- CsGdZnTeSe2 (space group Cmcm): r2SCAN+rVV10 band centre from the valence band top (filled shells, Se 4p) -1.74 eV
- film of sodium iodide (100) [Fm-3m] on ScAuSn(110) [F-43m], fit 3: r2SCAN+rVV10 with HSE06 band edges valence offset (film less substrate) -2.78 eV, conduction offset (film less substrate) 1.53 eV
- AcMg3Bi3 (space group R-3): r2SCAN+rVV10 band centre from the valence band top (filled shells, Bi 6p) -1.83 eV
- C18H20Br2N4O6 (space group P-1): r2SCAN+rVV10 mean Bader basin volume (C) 8.5 Å³, mean Bader basin volume (H) 5.3 Å³, mean Bader basin volume (O) 17.3 Å³, mean Bader basin volume (N) 13.4 Å³, mean Bader basin volume (Br) 37.1 Å³
- CsLa2CuSeS3 (space group Cmcm): r2SCAN+rVV10 energy above hull 6 meV/atom, cohesive energy 5.09 eV/atom, density 4.89 g/cm³
- SnS3 (space group R-3m): r2SCAN+rVV10 magnetic moment 0.00 μB/atom
- double perovskite Ba2DySbO6, N_O: r2SCAN with HSE06 band edges emission width at 300 K (electron capture at charge 0) 0.63 eV
- Pt2Pd8MgInGe2 (space group I4/mmm), +1.2% biaxial strain in the (001) plane: SevenNet-l3i5 (machine-learned potential) volume 16.6 Å³/atom